DFT results

orthorhombic Ba$_2$CdS$_3$ [Pnma, no. 62]; DFT-PBEsol; CBM effective mass 0.69 m0
FeV(PO4)2(OH)2 [P-1]; r2SCAN+U; CBM effective mass 3.10 m0
monoclinic AgGaSeTe [Cc, no. 9]; HLE17; CBM effective mass 0.12 m0
half-Heusler LiMgBi [F$\bar{4}$3m, no. 216]; r2SCAN+rVV10; CBM effective mass 0.09 m0
cubic Cs$_2$PbGeCl$_6$ [Fm$\bar{3}$m, no. 225]; r2SCAN+rVV10; CBM effective mass 0.31 m0
orthorhombic Ba$_5$Ru$_3$O$_{12}$ [Pnma, no. 62]; DFT-r2SCAN; CBM effective mass 12.00 m0
hexagonal NaSrAs [P$\bar{6}$2m, no. 189]; r2SCAN+rVV10; CBM effective mass 0.18 m0
tetragonal Al$_2$GeSe [I$\bar{4}$2d, no. 122]; DFT-r2SCAN; CBM effective mass 0.41 m0
triclinic Cs$_2$H$_2$SiP$_4$O$_{14}$ [P$\bar{1}$, no. 2]; DFT-r2SCAN; CBM effective mass 0.52 m0
monoclinic K(H$_3$PO$_4$)(H$_2$PO$_4$) [P2$_1$/c, no. 14]; DFT-r2SCAN; CBM effective mass 0.54 m0
K3Tl2AuO2Te [P-4m2]; DFT (LDA); CBM effective mass 0.67 m0
trigonal Ag$_2$GaInO$_4$ [P$\bar{3}$m1, no. 164]; TASK; CBM effective mass 0.35 m0